Simulation summary

r2SCAN+rVV10 run on orthorhombic ZnGaNOF6(101) (space group Pnma) finished: surface ionization energy = 7.73 eV
r2SCAN run on half-Heusler ThPtSn(100), outermost layer ThSn, subsurface Pt, from the bulk band edges finished: surface ionization energy = 3.85 eV
r2SCAN+rVV10 run on tetragonal ZnSiSb2(001) (space group I-42d), outermost layer a half-occupied layer of Sb, subsurface ZnSi, from the bulk band edges finished: surface ionization energy = 4.84 eV
HSE06 run on rhombohedral Sr2BiIrO6(0001) (space group R-3), outermost layer a half-occupied layer of Bi, subsurface Sr, from the bulk band edges finished: surface ionization energy = 4.10 eV
HSE06+D3 run on CdI2 (space group P-3m1), sheet, 4 layers finished: surface ionization energy = 7.00 eV
r2SCAN+rVV10 run on tetragonal Ag2InGaTe4(101) (space group I-4), outermost layer Ag, subsurface Te, from the bulk band edges finished: surface ionization energy = 5.13 eV
HSE06 run on Ba3Ca2Si2N6 (space group C2/c), (001) surface, ending in Ba over N, from the bulk band edges finished: surface ionization energy = 2.35 eV
HSE06 run on hexagonal In2TeSe(0001) (space group P-6m2), outermost layer Se, subsurface In, from the bulk band edges finished: surface ionization energy = 5.39 eV
HSE06 run on cubic Mg3NF3(210) (space group Pm-3m), outermost layer MgF2, subsurface Mg2NF, from the bulk band edges finished: surface ionization energy = 6.59 eV
r2SCAN run on monoclinic La2N2S(31-1) (space group C2/c) finished: surface ionization energy = 2.81 eV
r2SCAN+rVV10 run on tetragonal BaSiSb2(110) (space group I-42d) finished: surface ionization energy = 3.74 eV
r2SCAN run on rhombohedral SrB2S4(01-12) (space group R-3), outermost layer S, subsurface SrB, from the bulk band edges finished: surface ionization energy = 6.77 eV
r2SCAN+U run on monoclinic titanium borate (TiBO3) (space group C2/c), (10-1) surface plane, outermost layer O, subsurface TiBO, from the bulk band edges finished: surface ionization energy = 4.97 eV
HSE06 run on tetragonal silicon disulfide(112) (space group I-42d), outermost layer a half-occupied layer of S, subsurface Si, from the bulk band edges finished: surface ionization energy = 7.33 eV
HSE06 run on Mg4(CN2)N2 (space group Pnma), (001) surface, ending in Mg over N, from the bulk band edges finished: surface ionization energy = 3.88 eV
HSE06 run on rhombohedral CsYbS2(11-20) (space group R-3m), d_slab = 7.9 Å (remark: 4f levels left out) finished: surface ionization energy = 4.80 eV